First-principles data

We ran DFT-PBEsol on FeNi7 (C2/m) (remark: another spin order may be lower) and found that its magnetic moment is 6.97 μB per formula unit.